Q: What does DFT (LDA) give for Au in Fm-3m?
A: The length of lattice vector a is 4.047 Å.
As measured, it has a = 4.08 Å (fcc).

Task: estimate the r2SCAN+rVV10 result for amorphous Se-Ge (24 at.% Ge, balance Se) (remark: a learned potential made the glass).
Answer: isochoric specific heat capacity from harmonic phonons at 100 K 0.217 J/(g K), isochoric specific heat capacity from harmonic phonons at 150 K 0.261 J/(g K), isochoric specific heat capacity from harmonic phonons at 200 K 0.284 J/(g K), isochoric specific heat capacity from harmonic phonons at 250 K 0.296 J/(g K), isochoric specific heat capacity from harmonic phonons at 300 K 0.304 J/(g K) and isochoric specific heat capacity from harmonic phonons at 400 K 0.311 J/(g K)

Task: estimate the r2SCAN+rVV10 result for monoclinic RbYSnTe3 in P2_1/m.
Answer: principal component of the electric field gradient at the rubidium site -2.32 ×10²¹ V/m², EFG asymmetry parameter η at the Rb site 0.46, Rb quadrupolar coupling constant CQ (absolute value) 7.49 MHz, highest nuclear quadrupole resonance frequency of rubidium 3.88 MHz, principal component of the electric field gradient at the yttrium site -0.94 ×10²¹ V/m² and EFG asymmetry parameter η at the Y site 0.89

Task: estimate the DFT-r2SCAN result for monoclinic Y2RhZn2 in C2/c.
Answer: average volume per atom 20.5 A^3/atom

Q: What does DFT-HSE06 give for interstitial O in PrOBr in P4/nmm (remark: 4f levels left out)?
A: The charge-state transition level (+1/0) referenced to the VBM is 0.03 eV, the charge-state transition level (+1/0) under the CBM is 5.50 eV, the charge-state transition level (0/-1) referenced to the VBM is 2.92 eV, the charge-state transition level (0/-1) under the CBM is 2.61 eV, the charge-state transition level (-1/-2) referenced to the VBM is 3.06 eV and the charge-state transition level (-1/-2) under the CBM is 2.46 eV.

Task: estimate the DFT-HSE06 result for a Be–Se defect pair (BeGa–SeAs) in gallium monoarsenide (GaAs).
Answer: complex binding energy for Be_Ga^-1 + Se_As^+1 -> (Be_Ga–Se_As)^0 (> 0 is attractive) 0.44 eV

Q: What does HISS give for tetragonal EuAu2Ge2(100) in I4/mmm (4.4 Å slab)?
A: The magnetic moment is 1.50 μ_B/atom.

Task: estimate the DFT-r2SCAN result for orthorhombic CaZn2In in Pmma.
Answer: principal component of the electric field gradient at the calcium site 0.50 ×10²¹ V/m², EFG asymmetry parameter η at the Ca site 0.22, Ca quadrupolar coupling constant CQ (absolute value) 0.495 MHz, highest nuclear quadrupole resonance frequency of calcium 0.106 MHz, principal component of the electric field gradient at the indium site -4.39 ×10²¹ V/m² and EFG asymmetry parameter η at the In site 0.06

Q: What does DFT-r2SCAN give for hexagonal Zr4W2GaB10(10-16) in P-6m2?
A: The specific surface energy is 2.61 J/m².

Q: What does DFT-r2SCAN give for Mg6CuIn2 in P-62m?
A: The principal component of the electric field gradient at the copper site is 1.57 ×10²¹ V/m², the EFG asymmetry parameter η at the Cu site is 0.00, the Cu quadrupolar coupling constant CQ (absolute value) is 8.34 MHz, the highest nuclear quadrupole resonance frequency of copper is 4.17 MHz, the principal component of the electric field gradient at the indium site is 12.1 ×10²¹ V/m² and the EFG asymmetry parameter η at the In site is 0.00.

Task: estimate the rev-vdW-DF2 result for tetragonal HfTiSi2S8 in I-4m2 (uniaxial [100] strain of -0.75%).
Answer: average volume per atom 19.9 A^3/atom

Q: What does DFT-r2SCAN give for hexagonal Hf5Al3N in P6_3/mcm?
A: The DOS(EF) (with SOC) is 0.57 per eV per atom and the SOC-corrected cohesive energy is 5.82 eV per atom.

Q: What does r2SCAN+rVV10 give for Rh(111) on Ta3N5(110) (pseudobrookite structure) (remark: this method failed its lab check)?
A: The W_sep is 2.24 J/m², the adhesion work (no more than twice the surface energy of the metal) is 2.24 J/m² and the equilibrium wetting angle θeq is 99 degrees.

Q: What does DFT-r2SCAN give for orthorhombic Y2PdPt5 in Pbam?
A: The calculated band gap Eg is 0.00 eV.

Q: What does DFT-r2SCAN give for orthorhombic NiRh4Zn3 in Pmmm?
A: The ρ × λ (worst axis) is 33.0 ×10⁻¹⁶ Ω m².

Task: estimate the DFT-r2SCAN result for a neutral Te vacancy (site 3 of 4) in Zn2SeTe in P3m1 (48-atom cell, from the pure elements).
Answer: formation energy 3.48 eV

Task: estimate the vdW-DF-cx result for cubic SrLaAgAl in F-43m (cell parameters taken from SrLaAgSn).
Answer: DOS within ~0.2 eV of EF 0.759 states/eV per atom and average Fermi velocity 3.952 10⁵ m/s

Q: What does MACE-MPA-0 (machine-learned potential) give for tetragonal YCoRuGe2 in I-4m2?
A: The polycrystalline shear modulus in the Voigt-Reuss-Hill approximation is 54.51 GPa, the VRH-averaged elastic modulus E is 142.3 GPa, the C11 is 181.3 GPa, the C12 is 85.31 GPa, the C13 is 97.25 GPa and the C33 is 177.1 GPa.

Task: estimate the r2SCAN+rVV10 result for orthorhombic dialuminum triselenide (Al2Se3) in Imm2 (evaluated at temperature T = 600 K).
Answer: Λ_median of heat-carrying phonons 21 nm, median velocity of the phonons responsible for heat conduction 2.2 km s⁻¹ and median lifetime of heat-carrying phonons 9.4 ps

Q: What does r2SCAN+rVV10 give for monoclinic V2MoO8 in Cm?
A: The principal component of the electric field gradient at the molybdenum site is 14.1 ×10²¹ V/m², the EFG asymmetry parameter η at the Mo site is 0.15, the Mo quadrupolar coupling constant CQ (absolute value) is 7.50 MHz and the highest nuclear quadrupole resonance frequency of molybdenum is 2.24 MHz.

Task: estimate the DFT-r2SCAN result for tetragonal W3P in I-42m.
Answer: n(W 5d) per atom summed over filled states 5.1, barycentre of the filled part of the W 5d band referenced to the Fermi energy -3.41 eV, n(P 3p) per atom summed over filled states 3.4 and barycentre of the filled part of the P 3p band referenced to the Fermi energy -6.41 eV

Q: What does DFT-HSE06 give for tetragonal TlGdOSe in P4/nmm?
A: The calculated band gap Eg is 1.27 eV.

Q: What does HISS give for BeZnTe2 in I-42d?
A: The lowest zone-center optical phonon frequency (negative if imaginary) is 74.51 1/cm.

Task: estimate the DFT-r2SCAN result for tetragonal SrNbO3 in P4/mbm.
Answer: ρ × λ (worst axis) 15.5 ×10⁻¹⁶ Ω m²

Task: estimate the r2SCAN with HSE06 band edges result for a Ca/InAlP2 (001) Schottky contact (remark: this method failed a lab check: a barrier's change between two contacts on one III–V crystal; this method failed a lab check: a barrier's change between two nitrides or other such compounds on Si or Ge).
Answer: hole injection barrier 2.12 eV

Q: What does DFT-r2SCAN give for hexagonal Y10Ge3Bi3 in P-62m?
A: The E_form is -0.86 eV per atom.

Q: What does r2SCAN+SOC give for free holes in trigonal SbTe in P-3m1 (remark: The undoped crystal's own electrons and holes change the coefficient by 10 μV/K or more up to 10¹⁹ per cm³ at 300 K, up to 10²⁰ at 600 K and up to 10²⁰ at 900 K, and the second set's often at heavier doping and lower temperature too. Those values hang on the overlap, and on giving electrons and holes the same relaxation time. r2SCAN can close a real gap. HSE06 gives these bands no gap)?
A: The thermopower at 600 K for a doping level of 1e+18 cm⁻³ is 64 uV/K, the thermopower at 600 K for a doping level of 1e+19 cm⁻³ is 71 uV/K and the thermopower at 600 K for a doping level of 1e+20 cm⁻³ is 84 uV/K.

Q: What does DFT-r2SCAN give for tetragonal La2ZnAl in P4/mmm?
A: The n(La 5d) per atom summed over filled states is 2.5, the barycentre of the filled part of the La 5d band referenced to the Fermi energy is -1.70 eV, the n(La 4f) per atom summed over filled states is 0.2, the barycentre of the filled part of the La 4f band referenced to the Fermi energy is -0.91 eV, the n(Zn 3d) per atom summed over filled states is 9.9 and the barycentre of the filled part of the Zn 3d band referenced to the Fermi energy is -7.22 eV.

Task: estimate the isotropic Eliashberg theory in r2SCAN result for rhombohedral ScZrMoTc3 in R3m (spin-orbit: if heavy).
Answer: Tc from the isotropic Eliashberg equations using r2SCAN with any SOC correction applied 8.3 K

Q: What does rev-vdW-DF2 give for Sn2S3Se in P3m1?
A: The E_form is -0.20 eV per atom.

Task: estimate the DFT-r2SCAN result for tetragonal Sr2MgZn4Sn3 in P-4m2.
Answer: volume-specific absorption cross-section σ_abs/V of a small sphere in H₂O (400–700 nm) 11 μm²/μm³ and volume-specific absorption cross-section σ_abs/V of a small sphere in H₂O (700–1350 nm) 5.3 μm²/μm³

Q: What does DFT-HSE06 give for trigonal LiBiCdF6 in P-31c?
A: The calculated band gap Eg is 5.60 eV.